First-principles data

With PBEsol+D3, we obtain for Al<sub>4</sub>SeS<sub>3</sub>Cl<sub>4</sub> (space group P3m1, trigonal) (remark: doubtful: it includes the strain energy of another functional's geometry) a ΔH<sub>mix</sub> relative to AlSCl (P3m1) and AlSeCl (P3m1) of 1.987 meV atom⁻¹.